Simulation summary

Within DD-r2SCANH, LaScCN2O2 in P3m1, #156 (on the lattice of LaYCN2O2) is found to have a calculated Eg^dir of 5.204 eV. Within evGW0@r2SCAN, the mercury chromium oxide HgCr2O4 in I4_1/amd, #141 (-2% biaxial strain in the (100) plane) is found to have a calculated Eg^dir of 2.253 eV.